Simulation summary

formula, symmetry, case, method, ΔE relative to the R-3m ordered structure (100% unlike pairs) [meV atom⁻¹]
Al4Cu2Fe, R3m, "R3m ordering, 75% unlike pairs", r²SCAN, 43.36